Computed values

Ir5 Nb2 V1 in Amm2; PET-OMat-S (machine-learned potential); transverse sound velocity v_t of the polycrystalline aggregate 2.874 km s⁻¹; Debye temperature from elastic constants 385.6 K
hexagonal Al₄SiC₄, absolute temperature 600 K; r2SCAN meta-GGA; frequency below which phonons contribute 50% of κ_L 172 1/cm; frequency below which phonons contribute 90% of κ_L 391 1/cm
Rb2YScSe4 in P2/m; r2SCAN+rVV10; electron effective mass along b 0.56 m_e; m_e* at 5° from a 0.74 m_e; electron effective mass at 5° from the normal to the ab plane 1.0 m_e
C₁₂H₁₆FNO₄ in P1̄; r2SCAN+rVV10; ΔE_hull 223 meV per atom; cohesive energy of the solid 4.68 eV atom⁻¹; theoretical density 1.50 g/cc
Ca2Ru2GaSi in P4mm; rev-vdW-DF2; D(E) averaged from about 0.4 eV below to about 0.4 eV above E_F 0.594 states/eV per atom
Hf3 N2 O3 in Cmc2₁, hole transport; HSE06 + SOC; Seebeck coefficient at room temperature and a carrier concentration of 1e+18 cm⁻³ 687 uV/K; Seebeck coefficient at room temperature and a carrier concentration of 1e+19 cm⁻³ 489 uV/K; Seebeck coefficient at room temperature and a carrier concentration of 1e+20 cm⁻³ 295 uV/K; Seebeck coefficient at room temperature and a carrier concentration of 1e+21 cm⁻³ 122 uV/K
Al5 Cu1 V6 in Immm; r2SCAN meta-GGA; bulk modulus B_0 123 GPa
CaAgSbO4 in I-4; r2SCAN meta-GGA; Debye temperature from elastic constants 120.8 K
hexagonal MoSe₂(0001)/orthorhombic LiC(101) stack; r2SCAN+rVV10; ideal work of separation 0.27 J m⁻²; shortest film–substrate distance 2.98 Å; interface dipole -0.05 eV
Fe2 Lu1 O4 in Pm; r2SCAN+U shifted to the HSE06 gap; calculated E_onset − E_g 0.03 eV; direct-transition absorption onset at α = 10 × 10⁴ cm⁻¹ 1.63 eV; ideal PCE at 0.5 μm absorber thickness (direct transitions only) 29.6 %
cubic KMgF₃(100) covered by 3C-Ag(100); r2SCAN+rVV10 with HSE06 band edges (remark: this method failed a lab check: a barrier's change between two metals on one substrate); n-type Schottky barrier 3.97 eV; p-type Schottky barrier 5.83 eV
delafossite CuAlO₂ in R3̄m, +1.6% [112̄0] uniaxial strain, lateral dimensions fixed; HSE06+BSE; lowest dipole-allowed exciton energy 3.577 eV; BSE refractive index at 589 nm 2.461
Bi1 Br6 K1 Mg1 in P312; r2SCAN+rVV10; calculated volume deformation potential of the minimum direct band gap 0.99 eV; hydrostatic bulk modulus 15.8 GPa
ordered Ga₀.₅Al₁.₅O₃ in P1̄, neutral point defect V_Al, Wyckoff 2i, x = 0.2, y = 0.7, z = 0.18, aluminum-rich growth; r2SCAN meta-GGA; defect formation energy without geometry optimisation 13.32 eV; change in total magnetization 3 μ_B
La2MnInS5 in Cmc21; r2SCAN meta-GGA; maximum spin moment within an atomic sphere 3.99 μ_B; min E(other magnetic orders) − min E(altermagnetic orders) -15 meV per magnetic atom
B1 Cu1 Hg2 S4 in I4̄, point defect V_Cu; r2SCAN with HSE06 band edges; (0/-) defect level above the top of the valence band 0.03 eV; (0/-) defect level below the bottom of the conduction band 1.23 eV
Ru5 Si2 Sn1 Zr2 in P4/mbm; r2SCAN meta-GGA; average interband ε₂ between 800 and 2500 nm 15
Au8 Cu1 in I4/mmm; r2SCAN meta-GGA (remark: metallic, and in good metals electrons carry most of the heat); Pugh's ratio B/G 7.56; longitudinal acoustic velocity 3.20 km s⁻¹; transverse acoustic velocity 1.07 km s⁻¹; Debye-averaged speed of sound 1.22 km s⁻¹; Debye temperature (Θ_D) 141 K; theoretical minimum κ_L 0.45 W m-1 K-1
(100) Hg1 Ho1 surface in Pm3̄m, Hg-terminated, with Ho beneath; r2SCAN meta-GGA; work function φ 4.30 eV
Au2 Nb1 Pd4 in P1; r2SCAN meta-GGA; formation enthalpy -0.26 eV atom⁻¹
NaTl-type LiAl; BLYP; formation enthalpy -0.30 eV atom⁻¹; vs experiment: formation enthalpy -48.1 kJ/mol (298 K)
Ti3Ni2Al in Pmc21; r2SCAN meta-GGA; principal EFG component V_zz at the Al site 1.12 ×10²¹ V/m²; aluminum electric field gradient (EFG) asymmetry parameter 0.36; magnitude of e²qQ/h at the Al site 3.96 MHz; highest nuclear quadrupole resonance frequency of aluminum 1.16 MHz
Cd4S2SeTe in R3m; vdW-DF-cx; volume per atom 28.1 Å³ per atom
ordered Mg₀.₅Cd₀.₅Se in P2₁/m; PET-MAD-S 1.6 (machine-learned potential); formation enthalpy -0.99 eV atom⁻¹
Al2 Sn4 Y3 in C2/m; r2SCAN meta-GGA; optical absorption per unit volume of a small spherical particle in water between 400 and 700 nm 11 μm²/μm³; optical absorption per unit volume of a small spherical particle in water between 700 and 1350 nm 4.4 μm²/μm³
amorphous Ga₄₀O₆₀, point defect Te_Ga, arithmetic mean over sites; HSE06 hybrid DFT (remark: this method failed its lab check; a learned potential made the glass); (3+/2+) defect level above the top of the valence band 2.11 eV; (3+/2+) defect level below the bottom of the conduction band 1.64 eV; (2+/+) defect level above the top of the valence band 1.19 eV; (2+/+) defect level below the bottom of the conduction band 2.56 eV; (3+/+) defect level above the top of the valence band 1.65 eV; (3+/+) defect level below the bottom of the conduction band 2.10 eV
Au2 Bi2 Mg5 in Cmce; r2SCAN meta-GGA; Re ε_r at 633 nm wavelength -11; imaginary part of the relative permittivity at 633 nm 29
Bi1 O6 Rh1 Ti1 in P312, absolute temperature 300 K; r2SCAN meta-GGA (remark: metallic, and in good metals electrons carry most of the heat; the lattice part leaves out scattering by electrons, so may be too high); phonon thermal conductivity along the a axis 5.7 W m-1 K-1; b-direction phonon thermal conductivity k_ph 5.7 W m-1 K-1; lattice thermal conductivity κ_l in the c direction 4.8 W m-1 K-1
NaTlSrF6 in P-31c; r2SCAN meta-GGA; ΔE_hull 52 meV per atom; cohesive energy of the solid 4.09 eV atom⁻¹; theoretical density 4.79 g/cc; energy of formation including the spin-orbit interaction -2.940 eV atom⁻¹
Nb1 Ni1 P2 in P6₃/mmc; r2SCAN meta-GGA; unscreened plasma frequency 4.66 eV; square root of the mean-square Fermi velocity 5.60 ×10⁵ m/s; ρ_0λ product 13.2 ×10⁻¹⁶ Ω m²; smallest principal plasma frequency 3.60 eV; maximum plasma energy ħω_p 6.27 eV; product of resistivity and electron mean free path along the most favourable axis 7.69 ×10⁻¹⁶ Ω m²
LuCoO2 in R-3m; r2SCAN+U; maximum spin moment within an atomic sphere 1.84 μ_B
P63/mmc ZrNi3(10-11) on I4/mmm Ca4Sb2O(001); r2SCAN+rVV10; shortest film–substrate distance 2.49 Å; interface dipole 1.37 eV